{"formula": "Al2Si4O10(O2)", "sg": "P-1", "xc": "r²SCAN+rVV10 and r²SCAN", "electron Fröhlich coupling constant": 6.71, "hole–LO-phonon Fröhlich coupling α_h": 16.9, "effective longitudinal optical phonon frequency [meV]": 96}